Calculated properties

Formula & Space group & Case & Method & Remark & Result \\
\hline
Na2SnZrSe4 & P2/m & - & DFT (LDA) & - & lowest optical phonon frequency at Γ (imaginary shown as negative) 54.86 1/cm \\
Ba$_2$GeS$_4$ & No. 62 & n-type conduction & r²SCAN + SOC & - & S at carrier concentration 1e+18 cm⁻³ and T = 900 K -650 μV/K; S at carrier concentration 1e+19 cm⁻³ and T = 900 K -452 μV/K; S at carrier concentration 1e+20 cm⁻³ and T = 900 K -259 μV/K; S at carrier concentration 1e+21 cm⁻³ and T = 900 K -97 μV/K \\
Ag3Zn2F7 & I4/mmm & at 16 GPa & HSE06+BSE & - & exciton binding energy (lowest direct state) 0.815 eV; n(589 nm) with excitonic effects 1.718 \\
Hf$_4$Ge$_4$H & No. 160 & - & DFT-r2SCAN & - & calculated density 10.37 g/cm3; E$_{coh}$ per atom 5.32 eV per atom; DOS at the Fermi level 0.303 per eV per atom \\
Cs$_3$BAs$_2$ & No. 15 & - & r²SCAN+rVV10 & - & bulk modulus K 16 GPa \\
La$_2$MnGe$_3$ & No. 25 & - & DFT-r2SCAN & - & (ρλ)_max (worst transport axis) 31.6 ×10⁻¹⁶ Ω m²; spin polarization of the current 13 % \\
PdBi$_3$ & No. 204 & - & r²SCAN+rVV10 & - & formation energy -0.1 eV per atom \\
CdTe & - & $\mathrm{C_{i}}$ diffusion, net charge 0, unpaired electrons: 2 & RPA+ on HSE06's orbitals & If the spin changes on the way, to 0 unpaired electrons, the barrier in r2SCAN could be as low as 0.78 eV; If the spin changes on the way, to 0 unpaired electrons, the barrier in HSE06 could be as low as 0.80 eV; In earlier runs, with structures that HSE06 relaxed itself, its barrier was 1.00 eV, so r2SCAN's may not suit this or the later methods; this method missed its lab check & E$_m$ (3D) 1.00 eV \\